Computed values

Hf$_2$N$_2$S(01-11) grown on MgS(100) by r2SCAN+rVV10 -> work per unit area to separate the interface into two free surfaces 1.31 J m-2, smallest cross-interface atomic separation 2.08 Å, interfacial dipole energy 0.955 eV
La$_2$AmO$_5$ (C2/c) by DFT-r2SCAN -> saturation magnetisation μ_0M_s 0.44 T
AgIrS$_2$ (P-3m1) by HISS -> calculated min. direct gap 2.280 eV, hole effective mass (harmonic mean over directions) 0.449 m_0, elastic stiffness c11 203.0 GPa, elastic stiffness c12 80.45 GPa, elastic stiffness c13 76.88 GPa, elastic stiffness c33 121.5 GPa
Li$_2$EuYF$_8$ (I-4) by DFT-r2SCAN -> nearest-neighbour Li–F distance 1.89 Å, nearest-neighbour Y–F distance 2.25 Å, nearest-neighbour Eu–F distance 2.30 Å
zinc-blende SiGe, B–B defect pair ($\mathrm{B_{Ge}}$–$\mathrm{B_{Ge}}$), ordered alloy by DFT-r2SCAN -> complex binding energy for ($\mathrm{B_{Ge}}$–$\mathrm{B_{Ge}}$)$^{2-}$ from $\mathrm{B_{Ge}}^{-}$ + $\mathrm{B_{Ge}}^{-}$ (energy released on pairing) -0.43 eV
Ca$_2$Mg$_3$In (R-3m) by anisotropic Eliashberg theory in r2SCAN -> T$_c$ (anisotropic Eliashberg, r2SCAN, any SOC correction included) 0.0 K
ScZrTa$_4$C$_4$ (R-3m) by DFT-r2SCAN -> volume per atom 13.4 A^3/atom
LaHfPO$_6$ (P312) by DFT-PBEsol -> wavenumber of the lowest-lying optical phonon at the Brillouin zone centre (negative if imaginary) 84.06 cm⁻¹, relative permittivity ε$_r$ (electronic contribution, averaged over directions) 4.087, polarization-averaged long-wavelength refractive index 2.022, birefringence Δn (n$_e$ − n$_o$) -0.097